First-principles data

Task: estimate the PET-OMat-S (machine-learned potential) result for AgSbS (Pmn21).
Answer: unit cell volume 142.4 Å³, number of formula units Z 2 and volume per atom 23.74 Å³

Task: estimate the r2SCAN+rVV10 result for Sn3Ge7 (No. 160).
Answer: unit cell volume (hexagonal axes) 785.3 Å³, number of formula units Z 3 and volume per atom 26.18 Å³